Simulation summary

Formula  Space group  Functional  Remark  Result
CeGdAs  I4/mmm  r2SCAN  -  energy above hull 0.0 meV/atom; cohesive energy 4.79 eV/atom; states at Fermi level 1.00 per eV per atom; unenhanced Sommerfeld coefficient 7.08 mJ/(mol K²); density 8.39 g/cm³
CePu2Br6  No. 12  r2SCAN+rVV10  -  energy above hull 59 meV/atom; cohesive energy 4.12 eV/atom; states at Fermi level 0.64 per eV per atom; unenhanced Sommerfeld coefficient 13.50 mJ/(mol K²); density 6.33 g/cm³
Sc4Ru2CuIn  No. 166  r2SCAN  -  energy above hull 85 meV/atom; cohesive energy 4.86 eV/atom; states at Fermi level 0.53 per eV per atom; unenhanced Sommerfeld coefficient 9.92 mJ/(mol K²); density 6.54 g/cm³
InSn3Te4  No. 123  r2SCAN+rVV10  -  energy above hull 20 meV/atom; cohesive energy 3.19 eV/atom; states at Fermi level 0.19 per eV per atom; unenhanced Sommerfeld coefficient 3.52 mJ/(mol K²); density 6.52 g/cm³; formation energy with spin-orbit coupling -0.292 eV/atom
Ba3Zn2Si2  No. 12  r2SCAN  -  energy above hull 76 meV/atom; cohesive energy 2.98 eV/atom; states at Fermi level 0.58 per eV per atom; unenhanced Sommerfeld coefficient 9.59 mJ/(mol K²); density 4.65 g/cm³
SrRhIr  No. 74  r2SCAN  -  energy above hull 16 meV/atom; cohesive energy 5.10 eV/atom; states at Fermi level 0.93 per eV per atom; unenhanced Sommerfeld coefficient 6.54 mJ/(mol K²); density 11.16 g/cm³; formation energy with spin-orbit coupling -0.318 eV/atom
Ni2IrCu  No. 123  r2SCAN  -  energy above hull 61 meV/atom; cohesive energy 5.03 eV/atom; states at Fermi level 0.82 per eV per atom; unenhanced Sommerfeld coefficient 7.68 mJ/(mol K²); density 13.12 g/cm³; formation energy with spin-orbit coupling 0.041 eV/atom
Nb14RuPt  No. 65  r2SCAN  -  energy above hull 32 meV/atom; cohesive energy 6.54 eV/atom; states at Fermi level 0.85 per eV per atom; unenhanced Sommerfeld coefficient 32.2 mJ/(mol K²); density 9.49 g/cm³; formation energy with spin-orbit coupling -0.168 eV/atom
Mg2Pd2InGa  No. 26  r2SCAN  -  energy above hull 51 meV/atom; cohesive energy 3.33 eV/atom; states at Fermi level 0.33 per eV per atom; unenhanced Sommerfeld coefficient 4.68 mJ/(mol K²); density 6.98 g/cm³
V6SiAs  No. 200  r2SCAN  -  energy above hull 0.0 meV/atom; cohesive energy 4.97 eV/atom; states at Fermi level 1.11 per eV per atom; unenhanced Sommerfeld coefficient 21.04 mJ/(mol K²); density 6.56 g/cm³
NdPtSb  P63mc  r2SCAN  4f levels left out  energy above hull 38 meV/atom; states at Fermi level 0.25 per eV per atom; unenhanced Sommerfeld coefficient 1.74 mJ/(mol K²); density 10.46 g/cm³; formation energy with spin-orbit coupling -1.242 eV/atom
Cu5ZnP  No. 123  r2SCAN  -  energy above hull 41 meV/atom; cohesive energy 3.53 eV/atom; states at Fermi level 0.33 per eV per atom; unenhanced Sommerfeld coefficient 5.46 mJ/(mol K²); density 7.81 g/cm³